Q: What does r²SCAN shifted to the HSE06 gap give for alpha-CsSO2F (space group Pnma)?
A: The long-wavelength refractive index is 1.56, the optical permittivity ε_opt is 2.44, the optical constant n at 589 nm is 1.58, the double refraction at long wavelengths is 0.084, the 589 nm birefringence is 0.088 and the Abbe number is 55.

Task: estimate the r²SCAN+U shifted to the HSE06 gap result for Ba3Mn2TiO9 (space group P6_3/mmc).
Answer: long-wavelength refractive index 2.31, optical permittivity ε_opt 5.34, optical constant n at 589 nm 2.42, double refraction at long wavelengths 0.071, 589 nm birefringence 0.088 and Abbe number 15

Q: What does r²SCAN+rVV10 shifted to the HSE06 gap give for ordered InSb0.5P0.5 (space group Cm)?
A: The long-wavelength refractive index is 3.45, the optical permittivity ε_opt is 11.9, the optical constant n at 589 nm is 3.98, the double refraction at long wavelengths is 0.072, the 589 nm birefringence is 0.383 and the direct-transition absorption onset at α = 1 × 10⁴ cm⁻¹ is 0.79 eV.

Q: What does r²SCAN+U+rVV10 shifted to the HSE06 gap give for Tl3Mn2SnBr9 (space group P-3m1)?
A: The long-wavelength refractive index is 2.14, the optical permittivity ε_opt is 4.57, the optical constant n at 589 nm is 2.25, the double refraction at long wavelengths is 0.035, the 589 nm birefringence is 0.040 and the Abbe number is 13.

Q: What does r²SCAN shifted to the HSE06 gap give for NaCoNp2O8 (space group Cmmm)?
A: The long-wavelength refractive index is 2.31, the optical permittivity ε_opt is 5.35, the optical constant n at 589 nm is 2.47, the double refraction at long wavelengths is 0.027, the 589 nm birefringence is 0.102 and the direct-transition absorption onset at α = 1 × 10⁴ cm⁻¹ is 2.54 eV.

Task: estimate the r²SCAN shifted to the HSE06 gap result for Cm4TiO4Se4 (space group C2/m).
Answer: long-wavelength refractive index 2.70, optical permittivity ε_opt 7.28, optical constant n at 589 nm 2.47, double refraction at long wavelengths 0.451, 589 nm birefringence 0.680 and direct-transition absorption onset at α = 1 × 10⁴ cm⁻¹ 1.44 eV

Q: What does r²SCAN shifted to the HSE06 gap give for Ag2Cr2GeS6 (space group C2/m)?
A: The long-wavelength refractive index is 2.73, the optical permittivity ε_opt is 7.46, the optical constant n at 589 nm is 3.05, the double refraction at long wavelengths is 0.121, the 589 nm birefringence is 0.304 and the direct-transition absorption onset at α = 1 × 10⁴ cm⁻¹ is 2.31 eV.

Task: estimate the r²SCAN shifted to the HSE06 gap result for PtAu(SO4)2 (space group C2/m).
Answer: long-wavelength refractive index 2.01, optical permittivity ε_opt 4.03, double refraction at long wavelengths 0.097, 589 nm birefringence 1.138 and direct-transition absorption onset at α = 1 × 10⁴ cm⁻¹ 1.91 eV

Task: estimate the r²SCAN+rVV10 shifted to the HSE06 gap result for C5H4CaN2O5 (space group P2_1/c).
Answer: long-wavelength refractive index 1.78, optical permittivity ε_opt 3.16, optical constant n at 589 nm 1.82, double refraction at long wavelengths 0.368, 589 nm birefringence 0.424 and Abbe number 23

As measured, Na2TiSi4O11 (I4/m) has a refractive index of 1.612 (narsarsukite, at 589 nm, tetragonal).
Task: estimate the r²SCAN shifted to the HSE06 gap result for narsarsukite (Na2TiSi4O11).
Answer: long-wavelength refractive index 1.67, optical permittivity ε_opt 2.78, optical constant n at 589 nm 1.70, double refraction at long wavelengths 0.140, 589 nm birefringence 0.172 and Abbe number 29

Task: estimate the r²SCAN shifted to the HSE06 gap with spin–orbit coupling result for Ca2PbAlF9 (space group P-1).
Answer: long-wavelength refractive index 1.56, optical permittivity ε_opt 2.45, optical constant n at 589 nm 1.58, double refraction at long wavelengths 0.020, 589 nm birefringence 0.021 and Abbe number 58

Task: estimate the r²SCAN shifted to the HSE06 gap result for RbSeF6 (space group R-3m).
Answer: long-wavelength refractive index 1.58, optical permittivity ε_opt 2.49, optical constant n at 589 nm 1.24, double refraction at long wavelengths 0.033, 589 nm birefringence 0.173 and direct-transition absorption onset at α = 1 × 10⁴ cm⁻¹ 1.78 eV

Q: What does r²SCAN shifted to the HSE06 gap give for Cu3PuSe3 (space group R-3)?
A: The long-wavelength refractive index is 2.96, the optical permittivity ε_opt is 8.76, the optical constant n at 589 nm is 3.61, the double refraction at long wavelengths is 0.078, the 589 nm birefringence is 0.353 and the direct-transition absorption onset at α = 1 × 10⁴ cm⁻¹ is 1.80 eV.

Task: estimate the r²SCAN shifted to the HSE06 gap result for K4RhIr3S8 (space group R-3m).
Answer: long-wavelength refractive index 2.77, optical permittivity ε_opt 7.68, optical constant n at 589 nm 3.21, double refraction at long wavelengths 0.556, 589 nm birefringence 0.721 and direct-transition absorption onset at α = 1 × 10⁴ cm⁻¹ 2.12 eV

Task: estimate the r²SCAN shifted to the HSE06 gap result for LiMoO2(PO4) (space group P2_1/c).
Answer: long-wavelength refractive index 1.87, optical permittivity ε_opt 3.48, optical constant n at 589 nm 1.91, double refraction at long wavelengths 0.130, 589 nm birefringence 0.139 and Abbe number 27

Q: What does r²SCAN+rVV10 shifted to the HSE06 gap give for BaFe2Se3 (space group Pmc2_1)?
A: The long-wavelength refractive index is 2.76, the optical permittivity ε_opt is 7.64, the optical constant n at 589 nm is 3.86, the double refraction at long wavelengths is 0.285, the 589 nm birefringence is 1.285 and the direct-transition absorption onset at α = 1 × 10⁴ cm⁻¹ is 2.03 eV.

Task: estimate the r²SCAN shifted to the HSE06 gap result for BaY2MgO5 (space group Immm).
Answer: long-wavelength refractive index 1.94, optical permittivity ε_opt 3.76, optical constant n at 589 nm 1.97, double refraction at long wavelengths 0.017, 589 nm birefringence 0.018 and Abbe number 42

Task: estimate the r²SCAN shifted to the HSE06 gap result for CaSn2O5 (space group Cmcm).
Answer: long-wavelength refractive index 1.86, optical permittivity ε_opt 3.45, optical constant n at 589 nm 1.90, double refraction at long wavelengths 0.036, 589 nm birefringence 0.040 and Abbe number 28

Task: estimate the r²SCAN shifted to the HSE06 gap with spin–orbit coupling result for ordered Cs0.2Rb0.8I (space group R-3m).
Answer: long-wavelength refractive index 1.70, optical permittivity ε_opt 2.89, optical constant n at 589 nm 1.74, double refraction at long wavelengths 0.001, 589 nm birefringence 0.002 and Abbe number 26

Task: estimate the r²SCAN+rVV10 shifted to the HSE06 gap result for Rb3PaS8 (space group I-42m).
Answer: long-wavelength refractive index 2.12, optical permittivity ε_opt 4.48, optical constant n at 589 nm 2.26, double refraction at long wavelengths 0.181, 589 nm birefringence 0.191 and Abbe number 7.2

Q: What does r²SCAN+U shifted to the HSE06 gap give for Fe3TiO6 (space group P1)?
A: The long-wavelength refractive index is 2.48, the optical permittivity ε_opt is 6.15, the optical constant n at 589 nm is 2.33, the double refraction at long wavelengths is 0.262, the 589 nm birefringence is 0.514 and the direct-transition absorption onset at α = 1 × 10⁴ cm⁻¹ is 1.52 eV.

Task: estimate the r²SCAN+rVV10 shifted to the HSE06 gap result for ScSI (space group Pmmn).
Answer: long-wavelength refractive index 2.37, optical permittivity ε_opt 5.61, optical constant n at 589 nm 2.56, double refraction at long wavelengths 0.137, 589 nm birefringence 0.197 and direct-transition absorption onset at α = 1 × 10⁴ cm⁻¹ 2.85 eV

Task: estimate the r²SCAN+U shifted to the HSE06 gap result for CeMo2SbO9 (space group C2/c).
Answer: long-wavelength refractive index 1.95, optical permittivity ε_opt 3.82, optical constant n at 589 nm 2.01, double refraction at long wavelengths 0.026, 589 nm birefringence 0.032 and Abbe number 22

Task: estimate the r²SCAN+rVV10 shifted to the HSE06 gap result for C15H14BrNO3 (space group P-1).
Answer: long-wavelength refractive index 1.84, optical permittivity ε_opt 3.38, optical constant n at 589 nm 1.91, double refraction at long wavelengths 0.468, 589 nm birefringence 0.558 and Abbe number 15

Q: What does r²SCAN shifted to the HSE06 gap give for Na2Eu(CO3)F3 (space group Pbca)?
A: The long-wavelength refractive index is 1.58, the optical permittivity ε_opt is 2.49, the optical constant n at 589 nm is 1.63, the double refraction at long wavelengths is 0.156, the 589 nm birefringence is 0.219 and the Abbe number is 9.6.

Task: estimate the r²SCAN+rVV10 shifted to the HSE06 gap result for Cs2PbCl3F (space group Immm).
Answer: long-wavelength refractive index 1.75, optical permittivity ε_opt 3.06, optical constant n at 589 nm 1.80, double refraction at long wavelengths 0.136, 589 nm birefringence 0.171 and Abbe number 21

Q: What does r²SCAN+rVV10 shifted to the HSE06 gap give for RbAlS3 (space group Cc)?
A: The long-wavelength refractive index is 1.95, the optical permittivity ε_opt is 3.79, the optical constant n at 589 nm is 2.00, the double refraction at long wavelengths is 0.191, the 589 nm birefringence is 0.213 and the Abbe number is 25.

Task: estimate the r²SCAN shifted to the HSE06 gap result for Rb2KCuF6 (space group I4/m).
Answer: long-wavelength refractive index 1.50, optical permittivity ε_opt 2.26, optical constant n at 589 nm 1.52, double refraction at long wavelengths 0.001, 589 nm birefringence 0.001 and Abbe number 34

Task: estimate the r²SCAN+U+rVV10 shifted to the HSE06 gap result for NiMnCl4 (space group P2/m).
Answer: long-wavelength refractive index 1.86, optical permittivity ε_opt 3.47, optical constant n at 589 nm 1.90, double refraction at long wavelengths 0.057, 589 nm birefringence 0.062 and Abbe number 35

Q: What does r²SCAN shifted to the HSE06 gap give for Ag3CuS2 (space group I4_1/amd)?
A: The long-wavelength refractive index is 3.01, the optical permittivity ε_opt is 9.07, the optical constant n at 589 nm is 3.53, the double refraction at long wavelengths is 0.016, the 589 nm birefringence is 0.003 and the direct-transition absorption onset at α = 1 × 10⁴ cm⁻¹ is 1.55 eV.

Q: What does r²SCAN+U+rVV10 shifted to the HSE06 gap give for CsZnVCl6 (space group C2)?
A: The long-wavelength refractive index is 1.72, the optical permittivity ε_opt is 2.95, the optical constant n at 589 nm is 1.75, the double refraction at long wavelengths is 0.025, the 589 nm birefringence is 0.032 and the Abbe number is 28.

Task: estimate the r²SCAN shifted to the HSE06 gap result for BaSrCaWO6 (space group Cm).
Answer: long-wavelength refractive index 2.03, optical permittivity ε_opt 4.11, optical constant n at 589 nm 2.08, double refraction at long wavelengths 0.009, 589 nm birefringence 0.009 and Abbe number 28